We ran r2SCAN+rVV10 on the Ti-terminated TiB2(0001)–Y(0001) interface and found that its interfacial cleavage energy is 3.25 J/m², its W_adh (upper limit 2 × metal surface energy) is 2.42 J/m², its contact angle θ is 0 degrees and its metal–substrate distance is 2.79 Å.